Simulation summary

Formula; Space group; System; Theory; Remark; Result
Li₂SrHfCl₈; #2; -; r²SCAN+rVV10; -; "electron effective mass me* at 2° from c 1.2 m_e; conduction-band effective mass 15° off the ac-plane normal 2.8 m_e; me* (5° from a*) 34 m_e"
Mg₆AuIn₃; #11; -; r²SCAN; -; "plasma frequency 5.95 eV; Fermi velocity vF (rms) 8.92 ×10⁵ m/s; bulk resistivity × electron mean free path 13.2 ×10⁻¹⁶ Ω m²; ħω_p,min 5.38 eV; Drude plasma energy (maximum over directions) 6.62 eV; product of bulk resistivity and mean free path (ρ0λ) along the optimal axis 11.2 ×10⁻¹⁶ Ω m²"
LaUPu2O8; Pmmm; -; r²SCAN+U; -; "magnitude of ms(U) with SOC 0.80 Bohr magnetons; magnitude of ms(Pu) with SOC 3.45 Bohr magnetons"
SnSi4C; P3m1; -; HSE; doubtful: it includes the strain energy of another functional's geometry; ΔEf 0.34 eV per atom
MgMn₂Rh₃; #123; -; BEEF-vdW; -; "near-Fermi-level density of states (DOS, window half-width ≈ 0.2 eV) 0.916 states/eV per atom; spin polarization P close to the Fermi level 65.93 %; largest on-site spin moment 3.428 Bohr magnetons"
ordered Cs₀.₅K₀.₅InF₃; #146; +2.4% (10-10) biaxial strain, out-of-plane dimension fixed; GGA-PBEsol; doubtful; orientationally averaged effective hole mass (harmonic average) 1.601 m_e
HfPdNiGa; #216; -; vdW-DF2; -; wavenumber of the lowest-lying optical phonon at the Brillouin zone centre (negative if imaginary) 81.13 cm^-1
MnCoAs₂; #58; -; r²SCAN; -; "Curie point temperature 675 K; molecular-field ordering temperature 877 K; Weiss temperature 577 K; magnon bandwidth W 689 meV"
CaMn3(P2O7)2; P21/c; -; r²SCAN+U and HSE06; -; highest longitudinal-optic (LO) polar mode frequency 1230 cm^-1
RbKNpF₆; #163; -; r²SCAN; -; "energy above the convex hull 67 meV atom⁻¹; cohesive energy Ec 4.83 eV per atom; theoretical density 3.99 g/cm³; spin-orbit-corrected formation energy per atom -3.577 eV per atom"
MgMnP₄O₁₂; #15; -; r²SCAN+U; -; "Mn NQCC (absolute value) 25.8 MHz; highest NQR transition frequency for Mn 7.08 MHz"
NiMnF6; R-3; -; r²SCAN+U; -; "nickel 3d occupation number per atom 8.1; band center ε_3d − E_VBM of occupied Ni states -1.48 eV; manganese 3d occupation number per atom 4.6; band center ε_3d − E_VBM of occupied Mn states -4.04 eV; fluorine 2p occupation number per atom 5.6; band center ε_2p − E_VBM of occupied F states -2.79 eV"
In₂Sn₂Te₅; #12; -; r²SCAN+rVV10; -; "valence-band hole effective mass at an angle of 2° to c 0.22 m_e; mh* along b 0.30 m_e; mh at 2° to the (100) plane normal 0.94 m_e"
Ag2ZnSiS4; Pc; Li on Zn's site; r²SCAN with HSE06 band edges; -; "(0/-1) CTL above the VBM 0.17 eV; (0/-1) CTL below the CBM 2.78 eV"
rutile titanium(IV) oxide; -; H hopping between interstitial positions, q=+1; CCSD(T) embedded in RPA+; "The test that the top is a first-order saddle didn't settle; this method missed its lab check"; migration barrier along [0 0 1] 0.75 eV
LaNiBN; #129; isolated Pd solute atom; r²SCAN; it replaces Ni; "enthalpy of solution at saturation 0.47 eV; solute relaxation volume 5.5 Å³ per solute atom"
Mg₁₄MnVO₁₆; #47; -; r²SCAN+U; -; "me* along c 0.37 m_e; conduction-band effective mass along b 0.37 m_e; effective mass of electrons along the crystallographic a axis 0.38 m_e"
monoclinic tungstia; #14; (10-2) face, terminated by W over O; r²SCAN; -; "filled surface-state level above Ev 0.23 eV; half the trace of the surface stress tensor (tensile positive) 1.3 N/m"
Hg2ZnSTe2; I-4m2; (100) surface, 10.9 Å film; LDA; doubtful: it includes the strain energy of another functional's geometry; γ_surf 0.31 J/m²
RbCaBrI2; P21/m; (010) surface, 4.6 Å film; r²SCAN; -; surface electron affinity χ 2.11 eV
BiAlO₃; #160; -; r²SCAN; -; bulk elastic modulus 132 GPa
Sr₂RuGaN; #123; -; r²SCAN; -; "λ_dip (reflectance) 720 nm; reflectivity at the bottom of the spectral dip 65 %"
BaHgTe₂; #14; (102) face; r²SCAN+rVV10; -; γ_surf 0.32 J/m²
amorphous Nb40Ti38La22 oxide; -; -; r²SCAN with HSE06's shift; a learned potential made the glass; "calculated optical band gap Eg from the Tauc plot 4.280 eV; refractive index n at λ = 633 nm 2.232"
In0.25Ga0.75As/In0.25Al0.75As on In0.25Ga0.75As(001); -; -; HSE06 + spin-orbit coupling; -; "conduction band offset of In₀.₂₅Al₀.₇₅As with respect to In₀.₂₅Ga₀.₇₅As 0.652 eV; valence band offset of In₀.₂₅Ga₀.₇₅As with respect to In₀.₂₅Al₀.₇₅As 0.396 eV; calculated band gap Eg of In₀.₂₅Ga₀.₇₅As 0.883 eV; calculated band gap Eg of In₀.₂₅Al₀.₇₅As 1.93 eV"
RbPbO2; P-1; -; r²SCAN; -; ΔEf -1.33 eV per atom
CdCN₂(01-12) covered by TaAs(103), fit 2; -; -; r²SCAN+rVV10; -; "shortest interfacial contact distance 2.12 Å; interfacial dipole 0.568 eV"
bromine mononitrate (NO₃Br); #19; electrons as charge carriers; HSE06 + spin-orbit coupling; -; "maximum power factor divided by relaxation time at room temperature 33 ×10¹⁰ W/(m K² s); maximum power factor divided by relaxation time at 600 K 92 ×10¹⁰ W/(m K² s); maximum power factor divided by relaxation time at 900 K 130 ×10¹⁰ W/(m K² s)"
wurtzite Ge₀.₅Si₀.₅; -; free holes; r²SCAN + spin-orbit coupling; The undoped crystal's own electrons and holes change the coefficient by 10 μV/K or more up to 10¹⁸ per cm³ at 600 K and up to 10¹⁹ at 900 K, and the second set's often at heavier doping and lower temperature too. Those values, of which some even have their sign reversed, hang on the gap, and on giving electrons and holes the same relaxation time. r2SCAN usually makes a gap too narrow. HSE06 gives these bands a gap of 0.91 eV; "thermopower at 900 K for a doping level of 1e+18 cm⁻³ -91 uV/K; thermopower at 900 K for a doping level of 1e+19 cm⁻³ 276 uV/K; thermopower at 900 K for a doping level of 1e+20 cm⁻³ 184 uV/K"
Ca₂YbRuO₆; #14; -; r²SCAN; -; "main component Vzz of the EFG tensor at Ca -2.42 ×10²¹ V/m²; asymmetry parameter of the electric field gradient at Ca 0.45; Ca NQCC (absolute value) 2.38 MHz; highest NQR transition frequency for Ca 0.500 MHz; main component Vzz of the EFG tensor at Ru -1.23 ×10²¹ V/m²; asymmetry parameter of the electric field gradient at Ru 0.57"
Mo4ZnGeC2; P-6m2; -; PET-OMAD-S (machine-learned potential); -; wavenumber of the lowest-lying optical phonon at the Brillouin zone centre (negative if imaginary) 74.64 cm^-1
C6H6ONBr; P21; -; r²SCAN+rVV10; -; "closest H–O contact distance 0.99 Å; closest C–H contact distance 1.08 Å; closest C–N contact distance 1.33 Å; C–C nearest-neighbor distance 1.39 Å; closest C–Br contact distance 1.90 Å"